InTi<sub>2</sub>(PO<sub>4</sub>)<sub>3</sub> (R-3c) by r2SCAN+U -> basal-plane hole effective mass 9.4 mₑ, hole effective mass along the c axis 2.5 mₑ
KFeP<sub>2</sub>S<sub>7</sub> (C2) by r²SCAN -> valence-band hole effective mass at an angle of 12° to a 2.6 mₑ, m* of holes at 12° from the normal to (001) 5.0 mₑ, m<sub>h</sub>* (∥ b) 5.7 mₑ
C<sub>6</sub>H<sub>9</sub>ClN<sub>2</sub>O<sub>2</sub> (C2/c) by r2SCAN+rVV10 -> m* of holes at 4° from the c-axis 2.5 mₑ, m<sub>h</sub>* (∥ b) 29 mₑ, effective mass of holes at 4° to the bc-plane normal 34 mₑ
vanadium dioxyfluoride (VO<sub>2</sub>F) (P2<sub>1</sub>2<sub>1</sub>2<sub>1</sub>) by r²SCAN -> m<sub>h</sub>* (∥ b) 1.1 mₑ, hole effective mass along the c axis 13 mₑ, hole eff. mass (a direction) 18 mₑ
NaInUCl<sub>6</sub> (sodium indium uranium chloride) (P-31c) by r2SCAN+U -> basal-plane hole effective mass 1.2 mₑ, hole effective mass along the c axis 2.6 mₑ
CrTe<sub>2</sub>I (C2/m) by r2SCAN+rVV10 -> hole eff. mass (10° from [10−1]) 0.27 mₑ, m<sub>h</sub>* (∥ b) 0.63 mₑ, m* of holes at 21° from the normal to (001) 0.65 mₑ
K<sub>4</sub>B<sub>10</sub>O<sub>15</sub>(OH)<sub>4</sub> (C2/c) by r²SCAN -> m<sub>h</sub>* (∥ b) 19 mₑ
Sr<sub>2</sub>PbTe<sub>3</sub> (strontium lead telluride) (Immm) by r2SCAN+rVV10 -> m<sub>h</sub>* (∥ b) 0.096 mₑ, hole eff. mass (a direction) 4.5 mₑ, hole effective mass along the c axis 10 mₑ
C<sub>16</sub>H<sub>10</sub>S<sub>2</sub> (P-1) by r2SCAN+rVV10 -> hole eff. mass (20° from [1−10]) 11 mₑ, effective mass of holes at 23° to the bc-plane normal 15 mₑ, m* of holes at 18° from the normal to (001) 21 mₑ
BaMg2CrN4 (Pmn21) by r²SCAN -> hole effective mass along the c axis 0.80 mₑ, hole eff. mass (a direction) 2.9 mₑ, m<sub>h</sub>* (∥ b) 4.0 mₑ
copper antimony disulfide (CuSbS<sub>2</sub>) (Cc) by r²SCAN -> m* of holes at 2° from the normal to (001) 1.2 mₑ, m<sub>h</sub>* (∥ b) 2.1 mₑ, valence-band hole effective mass at an angle of 2° to a 4.4 mₑ
ordered BaTe<sub>0.5</sub>S<sub>0.5</sub> (R-3m) by r2SCAN+rVV10 -> basal-plane hole effective mass 0.71 mₑ, hole effective mass along the c axis 1.2 mₑ